First-principles data

Calculations on Al1 Ga4 In1 P6 (P3m1) with r2SCAN yield a frequency of the lowest Γ-point optical mode (negative values denote imaginary frequencies) of 44.64 cm^-1, a directionally averaged lattice thermal conductivity κ_L at 300 K of 42.01 W/m·K, a κ_L perpendicular to c at 300 K of 50.08 W/m·K and a mean phonon thermal conductivity κ_ph at 300 K, excluding phonon-isotope scattering of 43.23 W/m·K.
Calculations on Cr1 Cu2 S4 (P-42m) (-1% biaxial strain parallel to (001)) with rVV10 yield a frequency of the lowest Γ-point optical mode (negative values denote imaginary frequencies) of 90.14 cm^-1.
Calculations on CdZn4Se4Te (Imm2) (at 2 GPa) with PBEsol yield a frequency of the lowest Γ-point optical mode (negative values denote imaginary frequencies) of 31.21 cm^-1.
Calculations on As2 Be1 Mg1 P2 Sn2 (P1) (+2% biaxial strain parallel to (001)) with r2SCAN yield a frequency of the lowest Γ-point optical mode (negative values denote imaginary frequencies) of 84.53 cm^-1.
Calculations on YSc2AlN4 (R3m) with PBEsol yield a frequency of the lowest Γ-point optical mode (negative values denote imaginary frequencies) of 122.2 cm^-1, a directionally averaged lattice thermal conductivity κ_L at 300 K of 8.807 W/m·K, a κ_L perpendicular to c at 300 K of 9.178 W/m·K, a κ_L,c(300 K) of 8.066 W/m·K and a mean phonon thermal conductivity κ_ph at 300 K, excluding phonon-isotope scattering of 8.809 W/m·K.
With PBEsol, we obtain for Be2 S1 Se1 (I-42d) (pressure: 4 GPa) a frequency of the lowest Γ-point optical mode (negative values denote imaginary frequencies) of 156.1 cm^-1, a mean high-frequency relative permittivity of 5.874, a static refractive index n(0) averaged over directions of 2.424 and an optical birefringence (extraordinary minus ordinary) of 0.001.
Calculations on Bi2 Zr3 (R-3m) with r2SCAN yield a frequency of the lowest Γ-point optical mode (negative values denote imaginary frequencies) of 36.47 cm^-1.
With Stillinger-Weber (force field), we obtain for Cd1 Se1 Te1 Zn1 (I2₁2₁2₁) (pressure: 8 GPa) a frequency of the lowest Γ-point optical mode (negative values denote imaginary frequencies) of 94.91 cm^-1.
Calculations on Cu2 O4 Si1 (I-42d) (+1.6% (001) biaxial strain, out-of-plane dimension fixed) with PBEsol (remark: doubtful) yield a frequency of the lowest Γ-point optical mode (negative values denote imaginary frequencies) of 93.31 cm^-1.
Calculations on In1 Se3 Y1 (P2₁/m) with r2SCAN yield a frequency of the lowest Γ-point optical mode (negative values denote imaginary frequencies) of 23.69 cm^-1, a mean high-frequency relative permittivity of 5.845 and a static refractive index n(0) averaged over directions of 2.418.
Calculations on YCr2SiP (I4mm) with MACE-MPA-0 (machine-learned potential) (remark: not the ground state) yield a frequency of the lowest Γ-point optical mode (negative values denote imaginary frequencies) of 55.12 cm^-1.
Calculations on Al1 In1 Sc2 (Fm-3m) with PET-OMat-S (machine-learned potential) yield a frequency of the lowest Γ-point optical mode (negative values denote imaginary frequencies) of 166.3 cm^-1.
With r2SCAN, we obtain for α-YC₂ (-2% biaxial strain parallel to (001)) a frequency of the lowest Γ-point optical mode (negative values denote imaginary frequencies) of 363.1 cm^-1.
Calculations on WC-type NbN (P-6m2) (-1% uniaxial strain along [11-20]) with PBEsol yield a frequency of the lowest Γ-point optical mode (negative values denote imaginary frequencies) of 527.2 cm^-1.
Calculations on Be1 Hg1 S2 (Pmc2₁) with PET-MAD-S 1.6 (machine-learned potential) yield a frequency of the lowest Γ-point optical mode (negative values denote imaginary frequencies) of 28.87 cm^-1.
Calculations on GaSb4P2As3 (Imm2) with r2SCAN yield a frequency of the lowest Γ-point optical mode (negative values denote imaginary frequencies) of -36.55 cm^-1.